Calculated properties

| compound | symmetry | theory | result |
|---|---|---|---|
| SrRu2S5 | Pca21 | r2SCAN | unit cell volume (64 atoms) 1158 Å³; volume per atom 18.09 Å³ |
| Ca2Zn3S4Te | R3m | PET-OMAD-S (machine-learned potential) | unit cell volume (hexagonal axes) 737.9 Å³; number of atoms in the cell 30 |